{"formula": "H₂P₂ZrO₆", "sg": "No. 164", "xc": "PET-OMat-S+D3(BJ) (machine-learned potential)", "unit-cell volume [Å³]": 138.6, "number of formula units Z": 1}
{"formula": "Bi₃SbSeTe₅", "sg": "No. 8", "xc": "GFN1-xTB (tight binding)", "unit-cell volume (Z = 2) [Å³]": 589.7}
{"formula": "PbPdPt2O6", "sg": "Cmmm", "xc": "GGA-PBEsol", "unit-cell volume [Å³]": 247.0, "number of formula units Z": 2, "volume per atom [Å³]": 12.35}
{"formula": "NaMg3SbO6", "sg": "C2", "xc": "r²SCAN", "unit-cell volume [Å³]": 239.8, "number of atoms in the cell": 22, "volume per atom [Å³]": 10.90}
{"formula": "GaSbAs₂", "sg": "No. 166", "xc": "PET-MAD-S 1.6 (machine-learned potential)", "unit-cell volume (hexagonal axes, 12 atoms) [Å³]": 257.9}
{"formula": "Li₂YScSeS₃", "sg": "No. 6", "xc": "GGA-PBEsol", "unit-cell volume (Z = 1) [Å³]": 152.8}
{"formula": "Au2HgSiS3Te", "sg": "Cm", "xc": "r²SCAN", "unit-cell volume [Å³]": 405.9, "number of atoms in the cell": 16}
{"formula": "Au₅CoCu₄Bi₂", "sg": "No. 8", "xc": "GGA-PBEsol", "remark": "not the ground state", "unit-cell volume [Å³]": 405.0, "number of atoms in the cell": 24, "volume per atom [Å³]": 16.88}
{"formula": "Zr₂NbC₃", "sg": "No. 194", "xc": "r²SCAN", "unit-cell volume (Z = 2) [Å³]": 148.6}
{"formula": "RbGaTe2", "sg": "C2/m", "xc": "r2SCAN+rVV10", "unit-cell volume (16 atoms) [Å³]": 584.8, "volume per atom [Å³]": 36.55}
{"formula": "copper(II) sulphide", "sg": "No. 15", "xc": "GGA-PBEsol", "unit-cell volume [Å³]": 123.5, "number of atoms in the cell": 8, "volume per atom [Å³]": 15.44}
{"formula": "BeMoO4", "sg": "I-4", "xc": "r²SCAN", "unit-cell volume (12 atoms) [Å³]": 230.2}
{"formula": "carbon ditelluride", "sg": "No. 166", "xc": "DFT-LDA", "unit-cell volume (hexagonal axes) [Å³]": 268.9, "number of atoms in the cell": 9}
{"formula": "Tl₂Hg₃Te₄", "sg": "No. 15", "xc": "r2SCAN+rVV10", "unit-cell volume [Å³]": 1159, "number of atoms in the cell": 36}
{"formula": "Zr₂TaB₆", "sg": "No. 191", "xc": "SevenNet-0 (machine-learned potential)", "unit-cell volume [Å³]": 89.04, "number of formula units Z": 1, "volume per atom [Å³]": 9.893}
{"formula": "RuPtGa₂", "sg": "No. 123", "xc": "PET-MAD-S 1.6 (machine-learned potential)", "unit-cell volume [Å³]": 55.87, "number of formula units Z": 1}